At the r²SCAN+D3(BJ) level, HgCd4STe4 [R3m, #160] shows a cell volume V (hexagonal axes, 30 atoms) of 978.1 Å³ and a volume per atom of 32.60 Å³.

At the r2SCAN level, Mg2Ti5N8 [C2/m, #12] shows a cell volume V (30 atoms) of 306.3 Å³ and a volume per atom of 10.21 Å³.

According to r²SCAN+U, CaCo(SeO4)2 [R-3, #148] has a volume of the unit cell (hexagonal axes, 36 atoms) of 438.5 Å³ and a volume per atom of 12.18 Å³.

At the GFN1-xTB (tight binding) level, Si5C [P3m1, #156] shows a volume of the unit cell of 109.8 Å³, a number of atoms in the cell of 6 and a volume per atom of 18.30 Å³.

According to PBE0, YAcO3 [Pnma, #62] has a unit cell volume (20 atoms) of 317.8 Å³.

At the MACE-MPA-0 (machine-learned potential) level, K2SrTa2O7 [I4/mmm, #139] shows a cell volume V of 358.2 Å³ and a number of atoms in the cell of 24.

According to MACE-MPA-0 (machine-learned potential), WTiSi4 [P-1] has a unit cell volume of 81.39 Å³, a number of atoms in the cell of 6 and a volume per atom of 13.57 Å³.

According to r²SCAN+rVV10, Rh2Pd3Bi4 [P2_1/m, #11] has a conventional cell volume of 730.1 Å³ and a number of atoms in the cell of 36.

At the r²SCAN+rVV10 level, LaNCl [C2/m, #12] shows a unit-cell volume (Z = 4) of 260.6 Å³.

At the r2SCAN level, Cd2Gd2NiPtGe4 [C222, #21] shows a unit cell volume of 381.0 Å³ and a number of formula units Z of 2.

At the SevenNet-l3i5 (machine-learned potential) level, PdNi3Si4 [Pm, #6] shows a conventional cell volume (8 atoms) of 103.1 Å³ and a volume per atom of 12.89 Å³.

According to r2SCAN, Rb3TlO3 [P2_1/c, #14] has a cell volume V of 641.5 Å³, a number of atoms in the cell of 28 and a volume per atom of 22.91 Å³.